formula  space group  case  theory  longitudinal modulus used as AMSET input [GPa]
SnGeSe2  P21/c  temperature: 600, bands: hse06, carriers: electrons, doping: 19  strained cells' stresses (r2SCAN+rVV10)  57
In2P4SnZn  I-4, No. 82  temperature: 600, bands: hse06, carriers: holes, doping: 19  strained cells' stresses (r2SCAN)  122
Ag2CdSiTe4  I-42m, No. 121  temperature: 300, bands: hse06, carriers: holes, doping: 19  strained cells' stresses (r2SCAN+rVV10)  66